crystal; symmetry; case; functional; remark; result
NiCoLa2Se6; No. 148; -; DFT-r2SCAN; -; lowest ω_opt(Γ) (< 0 if imaginary) 43.67 cm-1
(1 1 1)-oriented Co3Ti2Sc surface; No. 123; -; DFT-r2SCAN; -; E_vac − EF 3.70 eV
CuH10As4O16; P-1; -; r2SCAN+rVV10; -; effective mass of electrons at an angle of 26° to the crystallographic a axis 14 m_e
Au2KF7; No. 15; -; DFT-r2SCAN; -; computed E_gap 2.45 eV
C9H12F9OP; No. 161; -; r2SCAN+rVV10; -; "main component Vzz of the EFG tensor at P -0.50 ×10²¹ V/m²; ηQ(P) 0.00; main component Vzz of the EFG tensor at O 7.83 ×10²¹ V/m²; ηQ(O) 0.00; magnitude of the O quadrupole coupling constant 4.85 MHz; highest O NQR frequency 1.45 MHz"
Ba3Ge2N2; No. 11; electron carriers; r2SCAN with spin–orbit coupling; The undoped crystal's own electrons and holes change the coefficient by 10 μV/K or more up to 10²¹ per cm³ at 300 K, up to 10²¹ at 600 K and up to 10²¹ at 900 K, and the second set's often at heavier doping and lower temperature too. Those values hang on the overlap, and on giving electrons and holes the same relaxation time. r2SCAN can close a real gap. HSE06 gives these bands no gap; "maximum PF/τ at room temperature 0.32 ×10¹⁰ W/(m K² s); maximum PF/τ at 600 K 1.5 ×10¹⁰ W/(m K² s); maximum PF/τ at 900 K 3.6 ×10¹⁰ W/(m K² s)"
(1 0 0)-oriented SnInMg2Sr surface; No. 107; 9.3 Å film; BEEF-vdW; doubtful: it includes the strain energy of another functional's geometry; specific surface energy 0.77 J m⁻²
Zn2Rh4FeTi; No. 123; -; DFT-r2SCAN; -; "shear modulus of elasticity 94.9 GPa; modulus of elasticity 248 GPa; lateral contraction ratio ν 0.30; ρ_calc 9.91 g/cm3; bulk modulus −V(∂P/∂V) 211 GPa; universal elastic anisotropy index 0.23"
UCe3O8; No. 166; -; r2SCAN+U; -; net magnetization 0.17 Bohr magnetons per atom
CsK2OsO4; I-4m2; -; r2SCAN+D3(BJ)-ATM; -; "DOS within ~0.4 eV of EF 0.353 states/eV per atom; spin polarisation in the vicinity of the Fermi level 98.53 %; largest local magnetic moment (spin contribution) 0.466 μB"
AgCu2Ru; No. 156; -; MACE-MPA-0 (machine-learned potential); -; lowest ω_opt(Γ) (< 0 if imaginary) 60.07 cm-1
GaPd5Mg4; No. 123; -; DFT-r2SCAN; -; atomic volume 15.5 Å³ per atom